Task: estimate the r²SCAN+rVV10 result for amorphous Ge19Te44S37 (remark: a learned potential made the glass; the alloy has partly unmixed).
Answer: static dielectric constant 23.3

Q: What does r²SCAN+U+rVV10 give for KFe2Br8 (space group C2/m)?
A: The energy above hull is 115 meV/atom and the density is 3.27 g/cm³.

Q: What does r2SCAN meta-GGA give for LuScO3 (space group P6_3cm)?
A: The electrons per atom (filled shells, O 2p) is 5.0 and the band centre from the valence band top (filled shells, O 2p) is -2.20 eV.

Q: What does r2SCAN meta-GGA give for PdPt3Cu6 (space group P2_1/m)?
A: The plasma frequency is 5.14 eV, the rms Fermi velocity is 5.69 ×10⁵ m/s, the resistivity times mean free path is 11.4 ×10⁻¹⁶ Ω m², the lowest plasma frequency is 4.95 eV, the highest plasma frequency is 5.34 eV and the resistivity times mean free path along best axis is 10.4 ×10⁻¹⁶ Ω m².

Q: What does DFT-LDA give for In2Sb2Se3Te3 (space group P2/m)?
A: The volume is 27.5 Å³ per atom.

Task: estimate the HSE06 hybrid DFT result for CuCd3Cl8 (space group C2/m).
Answer: calculated least direct gap 2.45 eV

Task: estimate the r²SCAN shifted to the HSE06 gap result for Bi3Mg2Sb3O14 (space group R-3m).
Answer: refractive index at long wavelengths 2.14, electronic permittivity 4.57, refractive index at 589 nm 2.20, birefringence at long wavelengths 0.003, birefringence at 589 nm 0.005 and Abbe number 26

Task: estimate the r2SCAN meta-GGA result for Pd4Pt5Ga4 (space group I4/m).
Answer: colour CIELAB (L*) 81, colour CIELAB (a*) 0.00, colour CIELAB (b*) 5 and colour CIELAB (C*) 5